Simulation summary

Formula & Space group & Functional & Result \\
\hline
Cu4FeTiO6 & Cm & r²SCAN+U & cell volume (Z = 2) 281.0 Å³ \\
As2Cu2Li2Sr & R-3m & DFT (r2SCAN) & cell volume (hexagonal axes, 21 atoms) 373.8 Å³ \\